Simulation summary

We ran r²SCAN on AuGa4 (#68) and found that its lowest optical vibration at Γ is 38 cm⁻¹ and its highest vibration at Γ, without the longitudinal shift is 196 cm⁻¹.